NbTaCu₆Se₈ (F4̄3m, cubic), at 300 K / r2SCAN meta-GGA / cubic forces at classical thermal displacements percent of harmonic: 19 / four phonon percent of heat carrying phonons scattering: 9 / tunnelling percent of conductivity: 2
barium tetragermanate (P321, trigonal), at 600 K / r2SCAN meta-GGA / cubic forces at classical thermal displacements percent of harmonic: 20 / four phonon percent of heat carrying phonons scattering: 15 / tunnelling percent of conductivity: 34
calcium metaborate(I), at 300 K / r2SCAN meta-GGA / cubic forces at classical thermal displacements percent of harmonic: 13
Pt₂NiO₆ (P3̄1m, trigonal), at 300 K / r2SCAN+U / cubic forces at classical thermal displacements percent of harmonic: 13 / four phonon percent of heat carrying phonons scattering: 5 / tunnelling percent of conductivity: 1